Simulation summary

NbZrYO6 (Pban) was studied in r2SCAN, where its volume of the conventional unit cell (Z = 4) equals 428.8 Å³.

Within r2SCAN, SnNi2Dy2 (Immm) is found to have a volume of the unit cell of 196.1 Å³ and a number of atoms in the cell of 10.

AlW (P-1) was studied in r2SCAN, where its conventional cell volume equals 30.37 Å³ and its number of atoms in the cell equals 2.

Within PET-OMat (a learned potential that was trained on PBE), at its own relaxed structure and not DFT's, cubic Laves phase Rh2Ho is found to have a volume of the conventional unit cell (24 atoms) of 425.0 Å³.